1. Ni12SiAs3 (space group P4/mmm): r²SCAN E_above_hull 58 meV per atom, cohesive energy (E_coh) 4.51 eV per atom, DOS(EF) 0.74 per eV per atom, bare linear specific-heat coefficient γb 28.0 mJ/(mol K²), mass density 9.03 g/cm³
2. Al4Mo (space group Cm): r²SCAN Cv(50 K) 13.5 J/(mol K), Cv(100 K) 51.0 J/(mol K), Cv(200 K) 94.5 J/(mol K), Cv(298 K) 109.5 J/(mol K), Cv(600 K) 120.5 J/(mol K), Cv(1000 K) 123.0 J/(mol K)
3. GaPd5Mn (space group P4/mmm): r²SCAN E_above_hull 67 meV per atom, cohesive energy (E_coh) 4.22 eV per atom, DOS(EF) 0.44 per eV per atom, bare linear specific-heat coefficient γb 7.28 mJ/(mol K²), mass density 10.02 g/cm³
4. CuCo2Zr5 (space group I4/mcm): r²SCAN E_above_hull 81 meV per atom, cohesive energy (E_coh) 5.35 eV per atom, DOS(EF) 0.69 per eV per atom, bare linear specific-heat coefficient γb 12.96 mJ/(mol K²), mass density 7.23 g/cm³
5. Pb2Tl (space group P-3m1): r²SCAN, harmonic upper edge divided by lower edge of the lowest-frequency gap in the r2SCAN phonon spectrum (set to 1 without a gap) 1, DFT-r2SCAN zero point energy 8.2 meV per atom, vibrational entropy S_vib at 298 K (r2SCAN) 195.3 J/(mol K)
6. Y2Ti3Sn4 (space group Pnma): r²SCAN E_above_hull 0.0 meV per atom, cohesive energy (E_coh) 4.55 eV per atom, DOS(EF) 0.54 per eV per atom, bare linear specific-heat coefficient γb 11.43 mJ/(mol K²), mass density 6.49 g/cm³, E_form (SOC) -0.629 eV per atom
7. Ba2Pd4PtSb3 (space group P-4m2): r²SCAN E_above_hull 69 meV per atom, cohesive energy (E_coh) 4.14 eV per atom, DOS(EF) 0.57 per eV per atom, bare linear specific-heat coefficient γb 13.4 mJ/(mol K²), mass density 8.89 g/cm³, E_form (SOC) -0.744 eV per atom
8. CaY2Al6 (space group P6/mmm): r²SCAN E_above_hull 64 meV per atom, cohesive energy (E_coh) 3.99 eV per atom, DOS(EF) 0.38 per eV per atom, bare linear specific-heat coefficient γb 8.10 mJ/(mol K²), mass density 3.27 g/cm³
9. CoRuSc4 (space group P4/mmm), under biaxial strain of +1.5% in the (001) plane: PBEsol+DMFT Sommerfeld coefficient 18.864 mJ/(mol K²)
10. NbHf (space group Fd-3m): PBEsol+DMFT Sommerfeld coefficient 9.014 mJ/(mol K²)
11. IrZr (space group Cmcm): r²SCAN E_above_hull 32 meV per atom, cohesive energy (E_coh) 7.35 eV per atom, DOS(EF) 0.64 per eV per atom, bare linear specific-heat coefficient γb 3.02 mJ/(mol K²), mass density 12.93 g/cm³, E_form (SOC) -0.932 eV per atom
12. CaMg4Au (space group Pmma): r²SCAN E_above_hull 14 meV per atom, cohesive energy (E_coh) 2.40 eV per atom, DOS(EF) 0.40 per eV per atom, bare linear specific-heat coefficient γb 5.70 mJ/(mol K²), mass density 3.84 g/cm³, E_form (SOC) -0.351 eV per atom
13. SnIr5Sc2 (space group Pbam): r²SCAN E_above_hull 0.0 meV per atom, cohesive energy (E_coh) 6.60 eV per atom, DOS(EF) 0.40 per eV per atom, bare linear specific-heat coefficient γb 7.60 mJ/(mol K²), mass density 15.4 g/cm³, E_form (SOC) -0.716 eV per atom
14. VTiB2 (space group Amm2): PBEsol+DMFT Sommerfeld coefficient 5.532 mJ/(mol K²)
15. CuCo5Sc2B2 (space group P4/mbm): r²SCAN E_above_hull 70 meV per atom, cohesive energy (E_coh) 5.10 eV per atom, DOS(EF) 0.46 per eV per atom, bare linear specific-heat coefficient γb 11.0 mJ/(mol K²), mass density 7.08 g/cm³
16. Sb4PTe7 (space group P-3m1): r²SCAN+rVV10 E_above_hull 90 meV per atom, cohesive energy (E_coh) 2.70 eV per atom, DOS(EF) 0.34 per eV per atom, bare linear specific-heat coefficient γb 9.7 mJ/(mol K²), mass density 6.30 g/cm³, E_form (SOC) -0.011 eV per atom
17. Sn6As2TeSe3 (space group C2/m): r²SCAN+rVV10 E_above_hull 67 meV per atom, cohesive energy (E_coh) 3.38 eV per atom, DOS(EF) 0.40 per eV per atom, bare linear specific-heat coefficient γb 11.3 mJ/(mol K²), mass density 6.45 g/cm³, E_form (SOC) -0.243 eV per atom
18. K3La2ThS6 (space group C2/m): r²SCAN+rVV10 E_above_hull 30 meV per atom, cohesive energy (E_coh) 5.11 eV per atom, DOS(EF) 0.40 per eV per atom, bare linear specific-heat coefficient γb 11.3 mJ/(mol K²), mass density 4.06 g/cm³, E_form (SOC) -2.109 eV per atom
19. chalcopyrite CdSnAs2 (space group I-42d): r²SCAN+rVV10 E_above_hull 0.0 meV per atom, cohesive energy (E_coh) 2.91 eV per atom, DOS(EF) 0.001 per eV per atom, bare linear specific-heat coefficient γb 0.012 mJ/(mol K²), mass density 5.65 g/cm³, E_form (SOC) -0.180 eV per atom; vs measured: density 5.72 g/cm³ (chalcopyrite), formation enthalpy -60.7 kJ/mol
20. Hf4Co4Si7 (space group I4/mmm): r²SCAN E_above_hull 0.0 meV per atom, cohesive energy (E_coh) 5.87 eV per atom, DOS(EF) 0.34 per eV per atom, bare linear specific-heat coefficient γb 12.2 mJ/(mol K²), mass density 9.32 g/cm³, E_form (SOC) -0.737 eV per atom
21. Bi3AsSe2 (space group C2/c): r²SCAN+rVV10 E_above_hull 125 meV per atom, cohesive energy (E_coh) 2.82 eV per atom, DOS(EF) 0.50 per eV per atom, bare linear specific-heat coefficient γb 7.02 mJ/(mol K²), mass density 8.70 g/cm³, E_form (SOC) -0.120 eV per atom
22. RuTi2 (space group I4/mmm): r²SCAN E_above_hull 19 meV per atom, cohesive energy (E_coh) 5.78 eV per atom, DOS(EF) 0.94 per eV per atom, bare linear specific-heat coefficient γb 6.66 mJ/(mol K²), mass density 7.18 g/cm³
23. Ir3Ti2Ca (space group P4/mmm): PBEsol+DMFT Sommerfeld coefficient 7.218 mJ/(mol K²)
24. ZnPt5As (space group P4/mmm): r²SCAN vibrational entropy at 50 K 43.4 J/(mol K), vibrational entropy at 100 K 116.9 J/(mol K), vibrational entropy at 200 K 220.5 J/(mol K), vibrational entropy at 298 K 286.3 J/(mol K), vibrational entropy at 600 K 406.0 J/(mol K), vibrational entropy at 1000 K 494.9 J/(mol K)
25. Ni3GeTe2 (space group P63/mmc): PBEsol+DMFT Sommerfeld coefficient 9.810 mJ/(mol K²)
26. Au4Pd3 (space group I4/mmm): PBEsol+DMFT Sommerfeld coefficient 5.194 mJ/(mol K²)
27. Au4IrSc5 (space group P4/mmm): r²SCAN E_above_hull 15 meV per atom, cohesive energy (E_coh) 4.99 eV per atom, DOS(EF) 0.60 per eV per atom, bare linear specific-heat coefficient γb 14.2 mJ/(mol K²), mass density 10.65 g/cm³, E_form (SOC) -0.921 eV per atom
28. Pt4IrFe3 (space group Pmma): r²SCAN E_above_hull 45 meV per atom, cohesive energy (E_coh) 5.73 eV per atom, DOS(EF) 0.56 per eV per atom, bare linear specific-heat coefficient γb 10.64 mJ/(mol K²), mass density 16.72 g/cm³, E_form (SOC) -0.236 eV per atom
29. PdNiO (space group P4/mmm): r²SCAN E_above_hull 341 meV per atom, cohesive energy (E_coh) 4.30 eV per atom, DOS(EF) 0.40 per eV per atom, bare linear specific-heat coefficient γb 2.82 mJ/(mol K²), mass density 8.67 g/cm³
30. NiFeNb (space group Imma): r²SCAN E_above_hull 64 meV per atom, cohesive energy (E_coh) 5.33 eV per atom, DOS(EF) 1.27 per eV per atom, bare linear specific-heat coefficient γb 9.00 mJ/(mol K²), mass density 8.71 g/cm³
31. Zr4Ir2Co (space group R-3m), +2% biaxial strain in the (0001) plane, other dimensions held: PBEsol+DMFT Sommerfeld coefficient 27.202 mJ/(mol K²)
32. Cr2As (space group P-62m): r²SCAN E_above_hull 89 meV per atom, cohesive energy (E_coh) 3.46 eV per atom, DOS(EF) 0.39 per eV per atom, bare linear specific-heat coefficient γb 2.79 mJ/(mol K²), mass density 6.50 g/cm³; vs measured: Cr2As (P4/nmm): density 7.04 g/cm³